Computed values

VSe5 (C2/m) was studied in r²SCAN+rVV10, where its E_exfol equals 20.4 meV/Å^2 and its exfoliation energy without dispersion correction equals 2.94 meV/Å^2.